Simulation summary

* Cu₂BeGeS₄ (I4̄2m), bands: hse06, direction: fastest, kelvin: 300, field: 100, length: 50, deformation: 0.5: ensemble Monte Carlo (on r²SCAN's valleys corrected by HSE06, with an input set by hand) (remark: with an input chosen by hand) longitudinal electron mobility (∥ E, Monte Carlo) 390 cm2/V·s